Calculated properties

r2SCAN+U run on MgCo2V2O8 (space group Pm) finished: formation energy = -2.1 eV per atom
r2SCAN+rVV10 run on 1T-tin disulfide finished: formation energy = -0.5 eV per atom [expt.: formation enthalpy -153.6 kJ/mol (298 K)]
HSE06 run on UIrGa5 (space group P4/mmm) finished: formation energy = -0.5 eV per atom
PBEsol run on Pb2MnWO6 (lead manganese tungstate) (space group Fm-3m) finished: formation energy = -1.7 eV per atom
HSE06 run on cotunnite-type barium hydride finished: formation energy = -0.6 eV per atom [expt.: formation enthalpy -40.9 kcal/mol (distorted PbCl2 type)]
r2SCAN+U run on Cs2UI6 (space group Fm-3m) finished: formation energy = -1.5 eV per atom
PBEsol run on BaSrNiVO6 (space group F-43m) finished: formation energy = -2.3 eV per atom
r²SCAN run on RbBa2ReN4 (space group Pmn21) finished: formation energy = -0.9 eV per atom
r²SCAN run on NaNbN2 (space group R-3m) finished: formation energy = -1.0 eV per atom
rVV10 run on Ruddlesden-Popper Ba3Zr2S7 (space group P42/mnm) finished: formation energy = -2.0 eV per atom
r2SCAN+D4 run on CaB6 (calcium hexaboride) (space group Pm-3m) finished: formation energy = -0.5 eV per atom [expt.: formation enthalpy -28.6 kcal/mol (298 K)]
r²SCAN run on AgMnCr4Se8 (space group F-43m) finished: formation energy = -0.8 eV per atom